DFT results

Crystal  Space group  Theory  Small-sphere absorption in water over the 400–700 nm range [μm²/μm³]  Small-sphere absorption in water over the 700–1350 nm range [μm²/μm³]
Ga4ZnNi3Y2  P-4m2, #115  r2SCAN meta-GGA  24  5.5
Ga3CuPt4Ca2  P-4m2, #115  r2SCAN meta-GGA  22  4.8
Mg2InSn2  Cmmm  r2SCAN meta-GGA  12  3.7
Pd4La2SrAs4  Pmmm, #47  r2SCAN meta-GGA  14  6.2
ZrTiCo2  Fm-3m  r2SCAN meta-GGA  10  6.6
Y4GeBi2Se  P2/m, #10  r2SCAN+rVV10  13  6.2
InNiZr  P-62m, #189  r2SCAN meta-GGA  12  3.3
ZnIr6Hf5  Immm, #71  r2SCAN meta-GGA  13  4.4
Zr7Co2Pt2  Imm2  r2SCAN meta-GGA  14  4.3
IrRh3Nb12  Pmmm, #47  r2SCAN meta-GGA  9.2  2.7
Sn2Ni5La  Immm, #71  r2SCAN meta-GGA  21  5.3
CaPdCd  Pnma  r2SCAN meta-GGA  28  5.6